First-principles data

According to rev-vdW-DF2, KCuH2 [I-42d] has a unit-cell volume (16 atoms) of 216.5 Å³.
According to r²SCAN, Mn2Co2IrSb [P-3m1, No. 164] has a unit-cell volume (6 atoms) of 82.08 Å³.